Calculated properties

compound  space group  case  functional  remark  result  experimental value
Ir5La2B4  Fmmm, orthorhombic  -  r²SCAN  -  average Bader volume of La 19.1 Å^3; average Bader volume of Ir 17.9 Å^3; average Bader volume of B 7.9 Å^3  -
Co3Ge4  Pnma, orthorhombic  -  r²SCAN  -  plasma energy 2.67 eV; rms Fermi velocity ⟨v_F²⟩^(1/2) 4.59 ×10⁵ m/s; resistivity–mean free path product (ρλ) 32.2 ×10⁻¹⁶ Ω m²; lowest Drude plasma frequency 1.44 eV; maximum Drude plasma frequency 3.73 eV; resistivity scaling figure of merit ρλ for the best axis 16.7 ×10⁻¹⁶ Ω m²  -
MnCrMoTi  F-43m, cubic  -  r²SCAN  -  average Bader volume of Ti 9.6 Å^3; average Bader volume of Mo 17.1 Å^3; average Bader volume of Cr 12.8 Å^3; average Bader volume of Mn 14.0 Å^3  -
P-6m2 TaN(11-20) on Cmcm Ca3VN3(010)  -  -  r2SCAN+rVV10  -  shortest interatomic distance across the interface 2.26 Å; interface dipole barrier 3.41 eV  -
Cs3B3Se10  P-1, triclinic  -  r2SCAN+rVV10 shifted to the HSE06 gap  -  refractive index in the long-wavelength limit 2.24; electronic contribution to the dielectric constant 5.03; RI at 589 nm 2.38; Δn(λ → ∞) 0.401; Δn(589 nm) 0.518; Abbe number 11  -
C15 Mo2Zr  -  -  r2SCAN+D4  -  incompressibility 198 GPa  bulk modulus = 200.4 GPa (C15, sample with 5% Mo second phase, 0.7% porosity, ultrasonic velocities)
Zr2Te2Se  P-3m1, trigonal  -  r2SCAN+rVV10  -  incompressibility 40 GPa  -
non-crystalline Ga28As36S36  -  -  r2SCAN+rVV10  a learned potential made the glass  harmonic vibrational heat capacity per unit mass at 500 K 0.416 J/(g K); harmonic vibrational heat capacity per unit mass at 600 K 0.420 J/(g K)  -
Al2O3  R-3c  Ge migration by the interstitial mechanism, corundum, charge +4  r²SCAN  -  E_m (3D) 3.48 eV  -
AlInBaSi  I4/mmm, tetragonal  -  r²SCAN  -  total magnetic moment per atom 0.00 μB per atom  -
Na2CdPaSe4  P2/m  -  r2SCAN+rVV10 shifted to the HSE06 gap  -  theoretical onset energy in excess of the band gap E_g 0.15 eV; direct absorption edge (α = 10 μm⁻¹) 4.21 eV; coefficient of direct absorption for 589 nm light 0.017 per μm; limiting efficiency of a 0.5-micrometre-thick solar cell based on the direct absorption spectrum 11.4 %  -
cubic GeTe (100)/orthorhombic In4Se3 (010) interface  -  -  r2SCAN+rVV10  -  interface separation energy 0.34 J m⁻²; shortest interatomic distance across the interface 2.86 Å; interface dipole barrier -0.05 eV  -